According to PBEsol, TaRu2In in Fm-3m has a conventional cell volume of 250.0 Å³, a number of formula units Z of 4 and a volume per atom of 15.62 Å³.

At the r2SCAN+U level, ScCr2F7 in C2/m shows a conventional cell volume of 554.4 Å³, a number of atoms in the cell of 40 and a volume per atom of 13.86 Å³.

At the LDA level, Heusler CrFe2Al (remark: doubtful) shows a conventional cell volume (16 atoms) of 170.3 Å³ and a volume per atom of 10.64 Å³.

According to r2SCAN, La3Mg in P6_3/mmc has a conventional cell volume (8 atoms) of 271.4 Å³.

According to MEAM (force field), CoFe in R-3m has a conventional cell volume (hexagonal axes) of 70.08 Å³ and a number of atoms in the cell of 6.

At the r2SCAN level, RbLi2BO3 in R32 shows a conventional cell volume (hexagonal axes, Z = 3) of 312.1 Å³.

At the r2SCAN+U level, Cu8Os4Ta3NbO24 in R-3 shows a conventional cell volume (hexagonal axes) of 1290 Å³, a number of formula units Z of 3 and a volume per atom of 10.75 Å³.

According to HSE06, matlockite-type calcium hydride chloride has a conventional cell volume (Z = 2) of 101.3 Å³ and a volume per atom of 16.88 Å³.

According to r2SCAN, Ba2ScWO6 in Fm-3m has a conventional cell volume (Z = 4) of 548.0 Å³.

At the PET-MAD-S 1.6 (machine-learned potential) level, Pt2BiSn in P-6m2 shows a conventional cell volume of 86.55 Å³ and a number of formula units Z of 1.

According to MACE-MPA-0 (machine-learned potential), Rh2CoAl in P3m1 has a conventional cell volume of 53.73 Å³ and a number of formula units Z of 1.

At the PET-MAD-S 1.6 (machine-learned potential) level, Mg2PdAl in F-43m shows a conventional cell volume of 263.4 Å³ and a number of atoms in the cell of 16.